First-principles data

Ta6FeAl in Pm-3 was studied in r²SCAN, where its DOS at EF equals 0.72 per eV per atom.
Within r²SCAN, MgPt6B3 in Cm is found to have a DOS at EF of 0.24 per eV per atom.
Within r²SCAN, titanium niobium carbide (Ti₅NbC₄) in C2/m, monoclinic is found to have a DOS at EF of 0.58 per eV per atom.
erbium nickel phosphide (ErNi₂P₂) in I4/mmm, tetragonal was studied in r²SCAN, where its DOS at EF equals 0.29 per eV per atom.
francium europium fluoride (FrEuF₃) in Pm3̄m, cubic was studied in r²SCAN, where its DOS at EF equals 0.23 per eV per atom.
Within r²SCAN, La3Mg3AuTl2 in P-62m is found to have a DOS at EF of 0.94 per eV per atom.
Within r²SCAN, Ni5GaAl2 in Cmmm is found to have a DOS at EF of 0.48 per eV per atom.
Within r²SCAN, intermetallic Mg₃Pt₁₂In in P4/mmm, tetragonal is found to have a DOS at EF of 0.86 per eV per atom.